## uranyl oxide (Pnma)
r2SCAN results
magnetic moment: 0.00 μB/formula unit